Computed values

tetragonal CrFeNi2 [#119]
functional: DFT (r2SCAN)
ρλ along the worst axis: 14.0 ×10⁻¹⁶ Ω m²
transport spin polarization: 24 %